DFT results

Formula  Space group  Functional  net magnetic moment μ [μ_B/atom]
CsNaCu6S4  C2/m  r²SCAN  0.0